Compound & Space group & Functional & Result & experiment \\
\hline
Cs4MnZr2Cl12 & P3m1 & r²SCAN+rVV10 & mass per unit volume 3.56 g/cm³; formation energy with respect to competing phases 65 meV per atom; cohesive energy 4.01 eV per atom & - \\
SrZnAl & P63/mmc, No. 194 & r2SCAN & mass per unit volume 3.84 g/cm³; formation energy with respect to competing phases 47 meV per atom; cohesive energy 2.52 eV per atom; total density of states (TDOS) at E_F 0.68 per eV per atom & - \\
ZrVGe & I4/mmm, No. 139 & r2SCAN & mass per unit volume 6.94 g/cm³; formation energy with respect to competing phases -87 meV per atom; cohesive energy 5.50 eV per atom; total density of states (TDOS) at E_F 0.34 per eV per atom & - \\
CaNiF5 & C2/m & r²SCAN+U & mass per unit volume 2.94 g/cm³; formation energy with respect to competing phases 71 meV per atom & - \\
Na2AuAs & Cmcm, No. 63 & r2SCAN & mass per unit volume 5.89 g/cm³; formation energy with respect to competing phases -78 meV per atom; cohesive energy 2.70 eV per atom & - \\
TaIr & Pm-3m, No. 221 & PBE & mass per unit volume 18.71 g/cm³; formation energy with respect to competing phases 320 meV per atom; cohesive energy 8.01 eV per atom; total density of states (TDOS) at E_F 1.26 per eV per atom & - \\
CdI2-type ferrous iodide & - & r²SCAN+rVV10 & mass per unit volume 5.44 g/cm³; cohesive energy 2.92 eV per atom & density = 5.3 g/cm³, cohesive energy = 2.47 eV per atom (heats of formation) \\
TmNi2B2 & C2/c, No. 15 & PBE & mass per unit volume 8.59 g/cm³; formation energy with respect to competing phases -5 meV per atom; total density of states (TDOS) at E_F 0.50 per eV per atom & - \\
disodium tellurite & Cc, No. 9 & r²SCAN+rVV10 & mass per unit volume 4.23 g/cm³; cohesive energy 3.82 eV per atom & - \\
LiMgSn & P-6m2, No. 187 & PBE & mass per unit volume 3.54 g/cm³; formation energy with respect to competing phases 120 meV per atom; cohesive energy 2.27 eV per atom; total density of states (TDOS) at E_F 0.36 per eV per atom & - \\
La3RuI3 & P21/m, No. 11 & PBE & mass per unit volume 5.57 g/cm³; formation energy with respect to competing phases -50 meV per atom; cohesive energy 4.46 eV per atom; total density of states (TDOS) at E_F 0.14 per eV per atom & - \\
LuNiSi2 & Cmcm, No. 63 & r2SCAN & mass per unit volume 7.81 g/cm³; formation energy with respect to competing phases -36 meV per atom; cohesive energy 5.39 eV per atom; total density of states (TDOS) at E_F 0.32 per eV per atom & - \\
Hf4Os5Ga & R-3m & PBE & mass per unit volume 17.21 g/cm³; formation energy with respect to competing phases 55 meV per atom; cohesive energy 7.54 eV per atom; total density of states (TDOS) at E_F 0.51 per eV per atom & - \\
Co4NiRu & P-6, No. 174 & r2SCAN & mass per unit volume 9.70 g/cm³; formation energy with respect to competing phases 106 meV per atom; cohesive energy 4.88 eV per atom; total density of states (TDOS) at E_F 1.04 per eV per atom & - \\
Na2Ti2OTe2 & I4/mmm, No. 139 & r²SCAN+rVV10 & mass per unit volume 4.80 g/cm³; formation energy with respect to competing phases 102 meV per atom; cohesive energy 4.28 eV per atom; total density of states (TDOS) at E_F 0.20 per eV per atom & - \\
beta-tantalum oxynitride & - & PBE & mass per unit volume 10.75 g/cm³; formation energy with respect to competing phases -18 meV per atom; cohesive energy 7.42 eV per atom & - \\
Sc2Ge & P63/mmc, No. 194 & PBEsol & mass per unit volume 4.744 g/cm³; avg. NN distance r_NN 2.799 Å; lattice constant a 4.732 Å; unit-cell parameter c 5.867 Å; mean distance d_avg of the 11 nearest atoms from the Ge site 2.970 Å & - \\
BiCu3Co4O12 & Im-3 & r2SCAN & mass per unit volume 7.59 g/cm³; cohesive energy 4.40 eV per atom & - \\
Li2ZnIn2S5 & P-1, No. 2 & LDA & mass per unit volume 4.54 g/cm³ & - \\
KNa2MnF6 & P-3, No. 147 & r²SCAN+U & mass per unit volume 3.12 g/cm³; formation energy with respect to competing phases 83 meV per atom & - \\
titanium monohydride & Fm-3m, No. 225 & r2SCAN & mass per unit volume 4.46 g/cm³; formation energy with respect to competing phases 57 meV per atom; cohesive energy 3.87 eV per atom; total density of states (TDOS) at E_F 0.78 per eV per atom & - \\
Co4AsP3 & Pm & r2SCAN & mass per unit volume 7.10 g/cm³; formation energy with respect to competing phases 43 meV per atom; cohesive energy 4.40 eV per atom; total density of states (TDOS) at E_F 0.30 per eV per atom & - \\
K4HfTe3Br2 & Cmcm, No. 63 & r²SCAN+rVV10 & mass per unit volume 4.17 g/cm³; formation energy with respect to competing phases 31 meV per atom; cohesive energy 3.55 eV per atom & - \\
Tl3Lu2Br9 & P-3m1, No. 164 & PBE & mass per unit volume 5.49 g/cm³; formation energy with respect to competing phases 43 meV per atom; cohesive energy 3.31 eV per atom & - \\
K2Ni2CrF9 & P4mm, No. 99 & PBE & mass per unit volume 3.59 g/cm³; formation energy with respect to competing phases 54 meV per atom; cohesive energy 4.13 eV per atom; total density of states (TDOS) at E_F 0.15 per eV per atom & - \\
TlCuSe2 & I-42d, No. 122 & r2SCAN & mass per unit volume 6.88 g/cm³; formation energy with respect to competing phases -10 meV per atom; cohesive energy 3.06 eV per atom; total density of states (TDOS) at E_F 0.03 per eV per atom & density = 7.11 g/cm³ (chalcopyrite, L.T.) \\
Sr2GdInTe4 & I4/mmm, No. 139 & r2SCAN & mass per unit volume 5.54 g/cm³; formation energy with respect to competing phases 58 meV per atom; cohesive energy 3.93 eV per atom & - \\
K5Ag2Se2Cl3 & I4/mmm, No. 139 & rev-vdW-DF2 & mass per unit volume 3.27 g/cm³; formation energy with respect to competing phases 24 meV per atom & - \\
Co8H & P-3m1, No. 164 & r2SCAN & mass per unit volume 8.89 g/cm³; cohesive energy 4.43 eV per atom; total density of states (TDOS) at E_F 0.72 per eV per atom & - \\
K3ReO5 & R-3, No. 148 & r2SCAN & mass per unit volume 3.21 g/cm³; cohesive energy 4.45 eV per atom & - \\
CeThN2Te & P4/nmm, No. 129 & r2SCAN & mass per unit volume 8.21 g/cm³; formation energy with respect to competing phases 5 meV per atom; cohesive energy 6.29 eV per atom & - \\
RbSrBi & P4/nmm, No. 129 & r2SCAN & mass per unit volume 4.40 g/cm³; formation energy with respect to competing phases 14 meV per atom; cohesive energy 2.48 eV per atom & - \\